{"compound": "P4/mmm MnPt(110) on Fd-3m La2Zr2O7(110)", "method": "r2SCAN+rVV10", "remark": "this method failed a lab check: work of separation", "work of separation (WoS) [J/m2]": 1.26}
{"compound": "Pm-3m TmAu(110) deposited on Fm-3m TaN(100), lattice match 2", "method": "r2SCAN+rVV10", "work of separation (WoS) [J/m2]": 2.18, "minimum atom–atom distance between film and substrate [Å]": 2.33, "Φ(TmAu) − Φ(TaN) [eV]": 0.462}
{"compound": "Pm-3m Ni3Ge(110) deposited on F-43m ZnSe(110)", "method": "r2SCAN+rVV10", "remark": "this method failed a lab check: work of separation", "work of separation (WoS) [J/m2]": 2.00}
{"compound": "P42/mnm Ti2N(110) deposited on P4/mmm TaRu(101)", "method": "r2SCAN+rVV10", "work of separation (WoS) [J/m2]": 4.12, "minimum atom–atom distance between film and substrate [Å]": 2.37, "Φ(Ti2N) − Φ(TaRu) [eV]": -1.22}